Ti2AlN (P63/mmc) | PBE0 | conventional cell volume: 102.8 Å³ | number of formula units Z: 2
KPb$_5$ScO$_{12}$ (C2/m) | r²SCAN+rVV10 | cell volume: 1192 Å³ | number of atoms in the cell: 76
magnesium sulfate (I4$_1$/amd) | SevenNet-0+D3(BJ) (machine-learned potential) | unit cell volume (24 atoms): 242.9 Å³
Cs$_2$NaInBr$_6$ (Fm$\bar{3}$m) | PBEsol | conventional cell volume (Z = 4): 1360 Å³ | volume per atom: 33.99 Å³
Y$_6$GaS$_5$ (C2/m) | r2SCAN | unit cell volume (Z = 2): 528.0 Å³
Ti2HfIr2CoAl2 (P-4m2) | HSE06 | unit cell volume (8 atoms): 117.9 Å³
BaSr$_3$Ti$_4$O$_{12}$ (Amm2) | HSE06 | unit-cell volume (40 atoms): 484.8 Å³
CoAuSn$_4$ (P4/mmm) | r²SCAN+rVV10 | volume of the conventional unit cell (6 atoms): 130.9 Å³ | volume per atom: 21.82 Å³